Simulation summary

Sc4Cu3Al in P4/mmm was studied in r2SCAN, where its unscreened plasma energy of free electrons equals 4.12 eV, its least unscreened plasma energy over polarisations equals 3.71 eV, its lowest plasmon equals 13.28 eV, its plasmonic quality −ε1/ε2 at 633 nm equals 0.01, its sunlight absorbed by an opaque piece equals 46 % and its daylight through a 10 nm film equals 39 %. Within Boltzmann equation in r2SCAN+U, with Nd's mass set to 87.6, NdCu3Fe4O12 in Im-3 (temperature: 300, mass of: Nd, mass: 87.6) is found to have a mean width of the phonons, as a share of their frequency, at 300 K by the Boltzmann equation in r2SCAN+U, with one element's mass changed of 1.40 % and a share of the heat-carrying phonons' scattering that is by four-phonon collisions at 300 K by the Boltzmann equation in r2SCAN+U, with one element's mass changed of 4.4 %. EuCd2I6 in R-3m was studied in r2SCAN+rVV10, where its hole mass (in the ab plane) equals 6.8 m_e. La2Rh4SnAs3 in P-4m2 was studied in r2SCAN, where its electrons per atom (filled shells, La 5d) equals 2.1, its band centre from the Fermi level (filled shells, La 5d) equals -2.67 eV, its electrons per atom (filled shells, La 4f) equals 0.2, its band centre from the Fermi level (filled shells, La 4f) equals -1.97 eV, its electrons per atom (filled shells, Rh 4d) equals 8.3 and its band centre from the Fermi level (filled shells, Rh 4d) equals -2.77 eV. Within r2SCAN+rVV10, Ag1 Ca1 Se1 Te2 Y1 in Cmcm is found to have a mean phonon frequency (Ag) of 89 cm-1, a mean phonon frequency (Ca) of 120 cm-1, a mean phonon frequency (Y) of 126 cm-1, a mean phonon frequency (Te) of 100 cm-1 and a mean phonon frequency (Se) of 134 cm-1. Within r2SCAN+rVV10, Br6 Ge1 Sn2 in P-3m1 is found to have an electrons per atom (filled shells, Br 4p) of 5.3 and a band centre from the valence band top (filled shells, Br 4p) of -2.45 eV. Within r2SCAN+U+rVV10, dipotassium tetrachlorocobaltate in P21/c is found to have a magnetic moment of 0.0 μB per atom. Within HSE06, Bi1 Br6 In1 K2 in R3 is found to have a computed least direct gap of 2.21 eV, a computed band gap with spin-orbit coupling of 1.15 eV and a computed least direct gap with spin-orbit coupling of 1.15 eV. B1 tantalum(IV) carbide was studied in r2SCAN, where its shear modulus equals 232 GPa and its Young's modulus equals 567 GPa. In experiments on it, the shear modulus is 220 GPa (B1, 300 K) and the Young's modulus is 560 GPa. Within HSE06, Ag1 Lu1 S2 in I41/amd is found to have a computed band gap of 1.8 eV. Within r2SCAN, aluminium sulphide in I41md is found to have a lowest optical phonon at the zone centre (negative if imaginary) of 93.71 cm⁻¹, a mean lattice thermal conductivity at 300 K of 8.280 W/(m K), a lattice thermal conductivity across the c axis at 300 K of 8.570 W/(m K), a lattice thermal conductivity along the c axis at 300 K of 7.700 W/(m K) and a mean lattice thermal conductivity at 300 K with a single isotope of each element of 8.323 W/(m K). Within HSE06, alpha′-Ag3In in Pm-3m (+3.6% uniaxial strain along [111], other dimensions held) is found to have a density of states within about 0.2 eV of the Fermi level of 0.257 states/eV per atom and a mean Fermi velocity of 14.24 10⁵ m/s. B12 Ba1 Y1 in P4/mmm was studied in r2SCAN, where its field gradient Vzz (Ba) equals 0.20 ×10²¹ V/m², its field gradient's asymmetry (Ba) equals 0.00, its quadrupole coupling size (Ba) equals 1.13 MHz, its highest NQR line (Ba) equals 0.564 MHz, its field gradient Vzz (Y) equals -0.43 ×10²¹ V/m² and its field gradient's asymmetry (Y) equals 0.00. F1 P5 Sr8 in I-4 was studied in r2SCAN+rVV10, where its gap slope with pressure equals 13.4 meV/GPa, its computed gap slope with log volume equals -0.55 eV, its computed least direct gap slope with log volume equals -0.55 eV and its hydrostatic bulk modulus equals 40.7 GPa. Cs4 Pb1 Sn1 Zn2 in Amm2 was studied in r2SCAN, where its field gradient Vzz (Zn) equals -12.3 ×10²¹ V/m², its field gradient's asymmetry (Zn) equals 0.39, its quadrupole coupling size (Zn) equals 36.4 MHz, its highest NQR line (Zn) equals 10.6 MHz, its field gradient Vzz (Pb) equals 7.46 ×10²¹ V/m² and its field gradient's asymmetry (Pb) equals 0.55. LaMg3(111) on a cubic HfO2(111) substrate was studied in r2SCAN+rVV10, where its shortest distance across equals 2.01 Å.